Computed values

formula	space group	theory	result
CoMnTeO6	P42nm	r2SCAN+U shifted to the HSE06 gap	calculated excess of the optical onset over the energy gap 0.28 eV; direct absorption onset at α = 10 μm⁻¹ 2.06 eV; direct-transition absorption coefficient α(589 nm) 13 per μm; η_max of an ideal 0.5 μm thick solar cell (direct transitions only) 24.7 %
triclinic Cr2Ti3Sn(PO4)6	No. 1	r2SCAN+U shifted to the HSE06 gap	calculated excess of the optical onset over the energy gap 0.03 eV; direct absorption onset at α = 10 μm⁻¹ 1.59 eV; direct-transition absorption coefficient α(589 nm) 0.29 per μm; η_max of an ideal 0.5 μm thick solar cell (direct transitions only) 13.9 %
CaGeTe2	Pm	r2SCAN+rVV10 shifted to the HSE06 gap	calculated excess of the optical onset over the energy gap 0.07 eV; direct absorption onset at α = 10 μm⁻¹ 1.52 eV; direct-transition absorption coefficient α(589 nm) 33 per μm; η_max of an ideal 0.5 μm thick solar cell (direct transitions only) 31.4 %
orthorhombic Zr2AtCl5	No. 38	r2SCAN shifted to the HSE06 gap+SOC	calculated excess of the optical onset over the energy gap 0.06 eV; direct absorption onset at α = 10 μm⁻¹ 0.92 eV; η_max of an ideal 0.5 μm thick solar cell (direct transitions only) 24.9 %
monoclinic In4SnSe7	No. 7	r2SCAN+rVV10 shifted to the HSE06 gap	calculated excess of the optical onset over the energy gap 0.11 eV; direct absorption onset at α = 10 μm⁻¹ 2.93 eV; direct-transition absorption coefficient α(589 nm) 0.00 per μm; η_max of an ideal 0.5 μm thick solar cell (direct transitions only) 15.7 %
6H-zinc selenide	-	r2SCAN shifted to the HSE06 gap	calculated excess of the optical onset over the energy gap 0.03 eV; direct absorption onset at α = 10 μm⁻¹ 3.79 eV; direct-transition absorption coefficient α(589 nm) 0.00 per μm; η_max of an ideal 0.5 μm thick solar cell (direct transitions only) 12.8 %
orthorhombic Cs2CaMgAs2	No. 72	r2SCAN+rVV10 shifted to the HSE06 gap	calculated excess of the optical onset over the energy gap 0.41 eV; direct absorption onset at α = 10 μm⁻¹ 2.90 eV; direct-transition absorption coefficient α(589 nm) 0.00 per μm; η_max of an ideal 0.5 μm thick solar cell (direct transitions only) 11.2 %
tetragonal ScHfWO6	No. 102	r2SCAN+U shifted to the HSE06 gap	calculated excess of the optical onset over the energy gap 0.23 eV; direct absorption onset at α = 10 μm⁻¹ 4.09 eV; direct-transition absorption coefficient α(589 nm) 0.92 per μm; η_max of an ideal 0.5 μm thick solar cell (direct transitions only) 13.1 %
rhombohedral LaCuPCl	No. 166	r2SCAN+rVV10 shifted to the HSE06 gap	calculated excess of the optical onset over the energy gap 0.38 eV; direct absorption onset at α = 10 μm⁻¹ 2.18 eV; direct-transition absorption coefficient α(589 nm) 8.3 per μm; η_max of an ideal 0.5 μm thick solar cell (direct transitions only) 19.8 %
tetragonal InCrCl2F	No. 123	r2SCAN+U shifted to the HSE06 gap	calculated excess of the optical onset over the energy gap 1.07 eV; direct absorption onset at α = 10 μm⁻¹ 2.94 eV; direct-transition absorption coefficient α(589 nm) 0.00 per μm; η_max of an ideal 0.5 μm thick solar cell (direct transitions only) 6.9 %
monoclinic CuNbO3	No. 12	r2SCAN shifted to the HSE06 gap	calculated excess of the optical onset over the energy gap 0.04 eV; direct-transition absorption coefficient α(589 nm) 0.00 per μm; η_max of an ideal 0.5 μm thick solar cell (direct transitions only) 14.9 %
monoclinic Rb2CdPaSe4	No. 10	r2SCAN+rVV10 shifted to the HSE06 gap	calculated excess of the optical onset over the energy gap 0.19 eV; direct absorption onset at α = 10 μm⁻¹ 4.11 eV; direct-transition absorption coefficient α(589 nm) 0.00 per μm; η_max of an ideal 0.5 μm thick solar cell (direct transitions only) 11.1 %
NaLi3Zr2S6	C2/m	r2SCAN shifted to the HSE06 gap	calculated excess of the optical onset over the energy gap 0.32 eV; direct absorption onset at α = 10 μm⁻¹ 3.08 eV; direct-transition absorption coefficient α(589 nm) 0.00 per μm; η_max of an ideal 0.5 μm thick solar cell (direct transitions only) 13.1 %
monoclinic K2YPuS4	No. 10	r2SCAN+rVV10 shifted to the HSE06 gap	calculated excess of the optical onset over the energy gap 0.26 eV; direct absorption onset at α = 10 μm⁻¹ 3.56 eV; direct-transition absorption coefficient α(589 nm) 0.13 per μm; η_max of an ideal 0.5 μm thick solar cell (direct transitions only) 14.6 %
Tl2BeSnTe4	I-42m	r2SCAN+rVV10 shifted to the HSE06 gap	calculated excess of the optical onset over the energy gap 0.38 eV; direct absorption onset at α = 10 μm⁻¹ 1.83 eV; direct-transition absorption coefficient α(589 nm) 19 per μm; η_max of an ideal 0.5 μm thick solar cell (direct transitions only) 21.3 %
PuH2Cl8	P-1	r2SCAN+rVV10 shifted to the HSE06 gap	calculated excess of the optical onset over the energy gap 0.27 eV; direct absorption onset at α = 10 μm⁻¹ 1.90 eV; direct-transition absorption coefficient α(589 nm) 17 per μm; η_max of an ideal 0.5 μm thick solar cell (direct transitions only) 24.0 %
monoclinic Gd3CI3	No. 11	r2SCAN+rVV10 shifted to the HSE06 gap	calculated excess of the optical onset over the energy gap 0.02 eV; direct absorption onset at α = 10 μm⁻¹ 0.27 eV; direct-transition absorption coefficient α(589 nm) 13 per μm; η_max of an ideal 0.5 μm thick solar cell (direct transitions only) 2.7 %
tetragonal K2PtI6 (potassium hexaiodoplatinate)	No. 128	r2SCAN+rVV10 shifted to the HSE06 gap	calculated excess of the optical onset over the energy gap 0.14 eV; direct absorption onset at α = 10 μm⁻¹ 1.84 eV; direct-transition absorption coefficient α(589 nm) 21 per μm; η_max of an ideal 0.5 μm thick solar cell (direct transitions only) 27.6 %
tetragonal LaAg2PuO2Se2	No. 99	r2SCAN shifted to the HSE06 gap	calculated excess of the optical onset over the energy gap 0.25 eV; direct absorption onset at α = 10 μm⁻¹ 2.83 eV; direct-transition absorption coefficient α(589 nm) 2.5 per μm; η_max of an ideal 0.5 μm thick solar cell (direct transitions only) 17.8 %
KAgCl4	C2/c	r2SCAN+rVV10 shifted to the HSE06 gap	calculated excess of the optical onset over the energy gap 0.07 eV; direct absorption onset at α = 10 μm⁻¹ 2.20 eV; direct-transition absorption coefficient α(589 nm) 0.00 per μm; η_max of an ideal 0.5 μm thick solar cell (direct transitions only) 18.6 %
ZnIn2Te3S	P1	r2SCAN+rVV10 shifted to the HSE06 gap	calculated excess of the optical onset over the energy gap 0.07 eV; direct absorption onset at α = 10 μm⁻¹ 2.50 eV; direct-transition absorption coefficient α(589 nm) 3.5 per μm; η_max of an ideal 0.5 μm thick solar cell (direct transitions only) 25.8 %
monoclinic GeSi2As3	No. 12	r2SCAN+rVV10 shifted to the HSE06 gap	calculated excess of the optical onset over the energy gap 0.58 eV; direct absorption onset at α = 10 μm⁻¹ 2.49 eV; direct-transition absorption coefficient α(589 nm) 3.5 per μm; η_max of an ideal 0.5 μm thick solar cell (direct transitions only) 18.8 %
monoclinic Ca2FeMoO6	No. 12	r2SCAN+U shifted to the HSE06 gap	calculated excess of the optical onset over the energy gap 0.18 eV; direct absorption onset at α = 10 μm⁻¹ 1.50 eV; direct-transition absorption coefficient α(589 nm) 0.67 per μm; η_max of an ideal 0.5 μm thick solar cell (direct transitions only) 23.0 %
CoPaTe2	P1	r2SCAN+rVV10 shifted to the HSE06 gap	calculated excess of the optical onset over the energy gap 0.25 eV; direct absorption onset at α = 10 μm⁻¹ 1.54 eV; direct-transition absorption coefficient α(589 nm) 34 per μm; η_max of an ideal 0.5 μm thick solar cell (direct transitions only) 25.2 %